compound  symmetry  case  method  result
YInS2  R3m  -  r2SCAN  NLO coefficient d_powder 18.1 pm/V; maximum second-order NLO coefficient d for co-polarized fundamental and SH waves 26.1 pm/V; Miller's delta 0.053 pm/V
C12H9F6N4P  P21  -  HSE06  calculated min. direct gap 4.80 eV; calculated band gap including spin-orbit coupling 4.80 eV
Sc2Si2O7  P21/c  -  HSE06  calculated min. direct gap 6.89 eV
BaZnSi  Pmmm  -  r2SCAN  bare conduction-electron plasma energy E_p 2.18 eV; unscreened plasma energy (minimum over polarisation directions) 1.75 eV; lowest plasmon frequency 10.71 eV; solar absorptance of an opaque sample 58 %; light transmittance τ_v of a 10 nm layer 43 %; spectral extent of optical hyperbolicity 0.00 eV
KTlAgCl6  C2  -  HSE06  calculated min. direct gap 1.73 eV; calculated band gap including spin-orbit coupling 1.63 eV
In3Al4P7  R3m  +1.2% uniaxial strain along [1-100]  HSE06  calculated band gap 1.96 eV
NaSn2Sb2  R-3m  -  r2SCAN+rVV10  bare conduction-electron plasma energy E_p 2.99 eV; unscreened plasma energy (minimum over polarisation directions) 2.45 eV; lowest plasmon frequency 13.66 eV; solar absorptance of an opaque sample 54 %; light transmittance τ_v of a 10 nm layer 23 %; spectral extent of optical hyperbolicity 0.00 eV
P4O7S  P-1  (010) surface  r2SCAN+rVV10  surface energy per unit area 0.15 J m-2